Calculated properties

| compound | space group | system | functional | remark | E_f [eV per atom] | experiment |
|---|---|---|---|---|---|---|
| calcium cobalt iron fluoride CaCoFeF6 | P42nm, No. 102 | - | r2SCAN+U | - | -3.01 | - |
| L12 Cu3Al | - | - | LDA | - | -0.20 | Cu3Al (phase not stated): formation enthalpy -16.8 kcal/mol (298 K) |
| Al3BP3Sb | Pmm2, No. 25 | - | AM05 | doubtful: it includes the strain energy of another functional's geometry | -0.14 | - |
| hafnium iron arsenide HfFeAs | Pnma, No. 62 | - | r2SCAN | - | -0.66 | - |
| lutetium ruthenium germanide LuRuGe | Pnma, No. 62 | - | r2SCAN | - | -0.76 | - |
| strontium lanthanum osmium bromide SrLa6OsBr12 | R-3, No. 148 | - | r2SCAN+rVV10 | - | -1.96 | - |
| barium lanthanum aluminum sulfide BaLaAlS4 | P21/m, No. 11 | - | vdW-DF-C09 | doubtful: it includes the strain energy of another functional's geometry | -2.09 | - |
| sodium cadmium fluoride NaCd6F12 | R-3, No. 148 | - | r2SCAN | - | -2.43 | - |
| Mg-Hf-Co-Ir compound MgHfCoIr | F-43m, No. 216 | - | r2SCAN | - | -0.55 | - |
| Mg-Ni-Zn compound Mg2NiZn | Imm2, No. 44 | - | r2SCAN | - | -0.12 | - |
| full-Heusler LiPd2Ge | - | - | vdW-DF2 | - | -0.49 | - |
| Ta2AlC MAX phase | P63/mmc | - | optB86b-vdW | - | -0.57 | - |
| Pb3ZnSTe3 | R3m, No. 160 | - | LDA | doubtful: it includes the strain energy of another functional's geometry | -0.18 | - |
| U-Ru-Ga compound URuGa5 | P4/mmm, No. 123 | - | HSE06 | not the ground state; doubtful | -0.54 | - |
| calcium aluminum germanide CaAl2Ge2 | P-3m1, No. 164 | - | r2SCAN | - | -0.48 | - |
| Ga6NP2As3 | P3m1 | - | r2SCAN+SOC | - | -0.34 | - |
| scheelite-type BaWO4 | I41/a | - | MS2 | doubtful: it includes the strain energy of another functional's geometry | -2.65 | formation enthalpy -407.7 kcal/mol (298 K) |
| lanthanum scandium sulfide LaSc4S6 | Cmcm, No. 63 | - | r2SCAN | - | -2.25 | - |
| calcium chromium oxide Ca5Cr3O13 | P1, No. 1 | - | r2SCAN+U | - | -2.63 | - |
| barium cerium oxide Ba3Ce2O6 | C2/m, No. 12 | - | r2SCAN+U | - | -3.19 | - |
| iron thallium sulfide Fe2TlS2 | I4/mmm, No. 139 | - | AM05 | - | -0.45 | - |
| Ba-Zn-In compound Ba3Zn4In2 | C2/m, No. 12 | - | r2SCAN | - | -0.33 | - |
| RhSe2 | Pnma | - | r2SCAN | - | -0.52 | - |
| CsCuPoTe2Se | P212121, No. 19 | - | r2SCAN+rVV10 | - | -0.45 | - |
| Mn-Au compound Mn3Au4 | I4/mmm, No. 139 | - | PET-OMat-S (machine-learned potential) | not the ground state | -0.05 | - |
| Cs2AuCuTeSe | Cm, No. 8 | 1/1 SL | r2SCAN | - | -0.83 | - |
| Hf-Ta-Fe compound HfTa4Fe5 | P4/mmm, No. 123 | - | r2SCAN | - | -0.06 | - |
| titanium tin carbide Ti3SnC | Pm-3m, No. 221 | - | r2SCAN | - | -0.65 | - |
| strontium lanthanum silicide Sr2LaSi | Pnma, No. 62 | - | r2SCAN | - | -0.29 | - |
| platinum tin selenide PtSnSe | Pca21, No. 29 | - | r2SCAN | - | -0.64 | - |
| indium tungsten oxide In2W2O7 | P21/c, No. 14 | - | r2SCAN | - | -1.93 | - |
| zinc-blende BeSe | - | - | PBE+D3 | - | -0.77 | - |